First-principles data

formula  symmetry  system  theory  remark  result
PdSi3P2  P1  electrons  HSE06 + spin-orbit coupling  -  Seebeck coefficient at room temperature and a carrier concentration of 1e+18 cm⁻³ -337 μV K⁻¹; Seebeck coefficient at room temperature and a carrier concentration of 1e+19 cm⁻³ -155 μV K⁻¹; Seebeck coefficient at room temperature and a carrier concentration of 1e+20 cm⁻³ -49 μV K⁻¹
MoLa3N5  I4/mcm  electrons  r²SCAN + spin-orbit coupling  The undoped crystal's own electrons and holes change the coefficient by 10 μV/K or more up to 10¹⁹ per cm³ at 900 K, and the second set's often at heavier doping and lower temperature too. Those values hang on the gap, and on giving electrons and holes the same relaxation time. r2SCAN usually makes a gap too narrow. HSE06 gives these bands a gap of 1.48 eV  Seebeck coefficient at room temperature and a carrier concentration of 1e+18 cm⁻³ -600 μV K⁻¹; Seebeck coefficient at room temperature and a carrier concentration of 1e+19 cm⁻³ -403 μV K⁻¹; Seebeck coefficient at room temperature and a carrier concentration of 1e+20 cm⁻³ -220 μV K⁻¹; Seebeck coefficient at room temperature and a carrier concentration of 1e+21 cm⁻³ -82 μV K⁻¹
Lu3TaO7  C2221  holes  HSE06 + spin-orbit coupling  -  Seebeck coefficient at room temperature and a carrier concentration of 1e+18 cm⁻³ 572 μV K⁻¹; Seebeck coefficient at room temperature and a carrier concentration of 1e+19 cm⁻³ 374 μV K⁻¹; Seebeck coefficient at room temperature and a carrier concentration of 1e+20 cm⁻³ 189 μV K⁻¹; Seebeck coefficient at room temperature and a carrier concentration of 1e+21 cm⁻³ 84 μV K⁻¹
SnIn2ZnO6  R3  holes  r²SCAN + spin-orbit coupling  -  Seebeck coefficient at room temperature and a carrier concentration of 1e+18 cm⁻³ 766 μV K⁻¹; Seebeck coefficient at room temperature and a carrier concentration of 1e+19 cm⁻³ 568 μV K⁻¹; Seebeck coefficient at room temperature and a carrier concentration of 1e+20 cm⁻³ 371 μV K⁻¹; Seebeck coefficient at room temperature and a carrier concentration of 1e+21 cm⁻³ 188 μV K⁻¹